DFT results

With r2SCAN+rVV10, we obtain for trigonal BaGaAs in P3m1, trigonal a ⟨q_Bader⟩(Ba) of 1.23 e, a ⟨q_Bader⟩(Ga) of -0.05 e and a ⟨q_Bader⟩(As) of -1.19 e.

With PET-OMat-S (machine-learned potential), we obtain for chalcopyrite CdGeP2 in I-42d a lowest optical-branch frequency at the BZ center (negative for an imaginary mode) of 62.31 cm⁻¹.

Calculations on tetragonal AgIn2SbTe2 in I-4m2, tetragonal with r2SCAN+rVV10 yield a mean on-site force constant Φii of Ag of 52 N/m, a mean on-site force constant Φii of In of 111 N/m, a mean on-site force constant Φii of Sb of 136 N/m and a mean on-site force constant Φii of Te of 103 N/m.

With r2SCAN+rVV10, we obtain for substitutional rhenium on the manganese site (Re_Mn) in rhombohedral Hf2CrMn3 in R-3m, rhombohedral (substituted fraction x = 1/12) (remark: doubtful) an electronic density of states near the Fermi level (within about 0.4 eV) of 0.667 states/eV per atom, a degree of spin polarisation around EF of 0.90 %, a total spin moment ms of the cell of 13.45 μ_B and a maximum local spin moment of 2.811 μ_B.

With r2SCAN, we obtain for the (010) facet of orthorhombic Mg2TaN3 in Cmc2_1, orthorhombic (Mg2TaN3-terminated, with Mg2TaN3 beneath, from the bulk band edges) a surface ionization potential (IP) of 4.58 eV.

With r2SCAN, we obtain for tetragonal La5AgAl2 in I4/mcm, tetragonal a volume dependence of the magnetic moment, ∂ln m/∂ln V of -1.89 and a bulk modulus of elasticity of 37.1 GPa.

Calculations on Ca4Mg3H14 in P-62m with r2SCAN yield a formation energy per atom of -0.50 eV per atom.

With r2SCAN+U, we obtain for cubic Ba2FeRhO6 in Fm-3m, cubic a number of electrons in occupied 5p states per Ba atom of 5.9, an occupied Ba 5p band centre relative to EF of -10.78 eV, a number of electrons in occupied 3d states per Fe atom of 5.7, an occupied Fe 3d band centre relative to EF of -6.09 eV, a number of electrons in occupied 4d states per Rh atom of 6.8 and an occupied Rh 4d band centre relative to EF of -4.24 eV.

Calculations on orthorhombic La3Ga8 in Immm, orthorhombic with r2SCAN yield a net magnetic moment μ of 0.00 μ_B/atom.

Calculations on monoclinic La2S3 in C2/m, monoclinic with r2SCAN+rVV10 shifted to the HSE06 gap yield an optical absorption edge at 1 μm⁻¹ (direct transitions only) of 3.25 eV, a computed onset energy in excess of the band gap Eg of 0.32 eV, an optical absorption edge at 10 μm⁻¹ (direct transitions only) of 3.37 eV, a direct absorption coefficient at 589 nm of 0.00 per μm and a maximum theoretical PV efficiency for a 0.5-micrometer-thick absorber (direct absorption only) of 2.5 %.

With r2SCAN+rVV10, we obtain for tetragonal AgIn2AsSe2 in I-4m2, tetragonal a formation energy per atom of -0.44 eV per atom.

With r2SCAN, we obtain for orthorhombic V12Ga3P in Pmmm, orthorhombic a V 3d partial density of states at the Fermi level per eV per V atom of 1.22, a Ga 4s partial density of states at the Fermi level per eV per Ga atom of 0.021, a Ga 4p partial density of states at the Fermi level per eV per Ga atom of 0.29 and a P 3p partial density of states at the Fermi level per eV per P atom of 0.11.

With r2SCAN with HSE06 band edges, we obtain for substitutional lanthanum on the silicon site (La_Si) in beta-SiC (defect formation energy minimized over growth conditions) a defect formation energy at the valence band maximum (q = 0) of 6.66 eV and a defect formation energy at the valence band maximum (q = -1) of 8.19 eV.

Calculations on tetragonal LaYO2Te in I4mm, tetragonal with r2SCAN yield a maximum squared thickness-shear coupling factor of 20.3 %, a highest transverse thin-film piezoelectric coefficient e31,f of 1.41 C/m² and a maximum thin-film energy harvesting figure of merit of 8.7 GPa.

Calculations on tetragonal BeZnSe2 in P-4m2, tetragonal (ε_[001] = +2%, uniaxial) with HSE06 yield a computed band gap Eg of 3.43 eV.

With r2SCAN+U+rVV10, we obtain for Co(BF4)2 in C2/c a root-mean-square displacement of fluorine atoms along a at 298 K of 0.149 Å, a square root of the b-axis mean-square displacement of F at 298 K of 0.157 Å and a 298 K rms displacement ⟨u_c²⟩^(1/2) of fluorine atoms of 0.146 Å.